r2SCAN+rVV10 shifted to the HSE06 gap run on Ra2SeS (R-3m) finished: long-wavelength index of refraction = 2.12, high-frequency dielectric constant ε_∞ = 4.51, refractive index n (λ = 589 nm) = 2.23, zero-frequency electronic birefringence Δn(0) = 0.002, 589 nm birefringence = 0.002, Abbe number (ν_d) = 14
r2SCAN shifted to the HSE06 gap run on orthorhombic CaSiO3 (Imma) finished: long-wavelength index of refraction = 1.84, high-frequency dielectric constant ε_∞ = 3.39, refractive index n (λ = 589 nm) = 1.86, zero-frequency electronic birefringence Δn(0) = 0.005, 589 nm birefringence = 0.005, Abbe number (ν_d) = 72 [measured: CaSiO3 (wollastonite, P-1): refractive index 1.632 (at 589 nm, single listed value), size of the birefringence 0.014 (at 589 nm, gamma minus alpha)]